## In(101) on Ga2O3(0001) (corundum structure)
r²SCAN+rVV10 results
remark: this method failed a lab check: a work of adhesion's change between two substrates
W$_{sep}$: 0.94 J m-2
work of adhesion (capped at twice the metal surface energy): 0.94 J m-2
Young–Dupré contact angle: 34 degrees

## Cs$_3$Ag$_2$F$_9$ (space group P-3m1)
DFT-r2SCAN results
mean Bader atomic volume of cesium: 33.1 Å3
mean Bader atomic volume of silver: 12.5 Å3
mean Bader atomic volume of fluorine: 15.4 Å3

## (20-25)-oriented KV$_4$S$_8$ surface (space group R3m), different surface termination
DFT-r2SCAN results
specific surface energy: 0.23 J m-2

## La2Au3Zn4In (space group P-4m2)
DFT-r2SCAN results
In NQCC (absolute value): 213 MHz
highest NQR transition frequency for In: 35.5 MHz

## Ba2Se3 (space group Cmc21), neutral Se interstitial, 30-atom cell
DFT-HSE06 results
calculated max. energy gap near E$_F$: 2.090 eV
calculated HOMO-LUMO energy gap ΔE$_{HL}$: 2.090 eV

## AgPu(SO4)2 (space group C2/m)
DFT-r2SCAN results
energy above the convex hull: 13 meV atom⁻¹
E$_{coh}$: 4.70 eV per atom
calculated density: 5.26 g cm⁻³
DFT+SOC formation energy: -1.786 eV per atom

## Y2Zr4O11 (space group Cc)
DFT-HSE06 results
calculated bandgap energy: 5.79 eV

## CdHgZn4Se2Te4 (space group C222), 1 + 1 superlattice
DFT-r2SCAN results
mean interatomic distance between mercury and its 4 nearest neighbouring atoms: 2.844 angstrom

## trigonal K₃Li₂RuF₉ (space group #164)
r²SCAN shifted to the HSE06 gap results
calculated absorption edge offset above E$_g$: 0.03 eV
threshold energy for direct absorption of 10 per micrometer: 4.68 eV
direct-transition absorption coefficient α(589 nm): 0.00 per μm
maximum theoretical PV efficiency for a 0.5-micrometer-thick absorber (direct absorption only): 2.9 %

## CuMnBr6 (space group C2/m)
r²SCAN+U+rVV10 results
volume magnetization μ$_{0M}$: 0.11 T

## FeNi$_2$Bi (space group C2/m)
r²SCAN+rVV10 results
net spin moment: 1.07 μ_B/atom

## AgGaGeSe4 (space group I-4)
r²SCAN+rVV10 results
bulk/shear modulus ratio: 2.02
longitudinal acoustic velocity: 3.48 km s⁻¹
speed of sound (transverse waves): 1.90 km s⁻¹
average sound speed v$_{avg}$: 2.12 km s⁻¹
Debye characteristic temperature: 216 K
minimal lattice thermal conductivity (k$_{min}$): 0.48 W m⁻¹ K⁻¹

## SrZnGe2 (space group Cmcm)
DFT-r2SCAN results
electron occupation of the 3d subshell per zinc atom: 9.9
DOS-weighted average of E − E$_F$ over occupied Zn 3d states: -7.89 eV
electron occupation of the 4s subshell per germanium atom: 1.6
DOS-weighted average of E − E$_F$ over occupied Ge 4s states: -8.66 eV
electron occupation of the 4p subshell per germanium atom: 3.5
DOS-weighted average of E − E$_F$ over occupied Ge 4p states: -2.96 eV

## LaAgNiZn (space group R3m)
DFT-r2SCAN results
product of resistivity and electron mean free path in the ab plane: 11.30 10⁻¹⁶ Ω m²
ρ × λ parallel to the c axis: 23.88 10⁻¹⁶ Ω m²

## ScRh4PdGa2 (space group P4/mmm)
DFT-r2SCAN results
V/N: 14.4 Å3/atom

## (130)-oriented BaBiO$_2$Cl surface (space group Cmcm), terminated by BiO$_2$Cl over Ba
DFT-r2SCAN results
calculated forbidden gap width at the crystal surface: 3.70 eV

## Hf3RhFe2Al3 (space group P-62m)
DFT-PBEsol results
DOS within ~0.2 eV of E$_F$: 0.778 states/eV per atom
G$_{VRH}$: 57.07 GPa
E$_{VRH}$: 153.3 GPa
C$_{11}$: 234.2 GPa
C$_{12}$: 114.8 GPa
C$_{13}$: 147.0 GPa

## (120)-oriented wurtzite-stannite Cu$_2$CdSiSe$_4$ surface, terminated by CuSe over CdSe and Se, from the bulk band edges
DFT-r2SCAN results
valence band maximum below the vacuum level: 4.85 eV

## AgCuHgSiS$_4$ (space group I-4), Sb on the S site, 1 of 16 replaced
DFT-r2SCAN results
remark: doubtful
total magnetic moment per cell: 0.333 μ_B
maximum local spin moment: 0.066 μ_B

## AgH$_2$OCl (space group Pmma), under biaxial strain of +1% in the (001) plane
DFT-HSE06 results
calculated bandgap energy: 2.96 eV

## (N2H5)2(C6O4Cl2) (space group P21/c)
r²SCAN+rVV10 results
electron occupation of the 2p subshell per carbon atom: 2.2
occupied C 2p band center relative to the valence band maximum: -5.77 eV
electron occupation of the 1s subshell per hydrogen atom: 0.4
occupied H 1s band center relative to the valence band maximum: -7.95 eV
electron occupation of the 2p subshell per oxygen atom: 4.6
occupied O 2p band center relative to the valence band maximum: -3.87 eV

## rock-salt YbS
BLYP results
orientation-averaged shear modulus G: 43.9 GPa
Young's modulus (isotropic average): 103 GPa
Poisson's ratio of a randomly oriented polycrystal: 0.176
C$_{11}$: 131 GPa
C$_{12}$: 14.5 GPa
C$_{13}$: 14.5 GPa

## TlCu2VO5 (space group P4mm)
a learned potential, on a structure that the potential relaxed and DFT didn't results
volume after relaxation with a machine-learning interatomic potential instead of DFT: 14.78 Å3/atom
MLIP formation energy (MLIP-relaxed structure, no DFT relaxation): -1.312 eV per atom
MLIP energy above competing phases (MLIP-relaxed structure, no DFT relaxation): 119 meV atom⁻¹

## monolayer α-In$_2$Se$_3$ (octahedral In down)/Ti$_2$CCl$_2$
r²SCAN+rVV10 with HSE06 band edges results
remark: this method failed a lab check: a barrier's change between two contacts, against spectra
electron barrier height: -0.113 eV
hole barrier height: 1.651 eV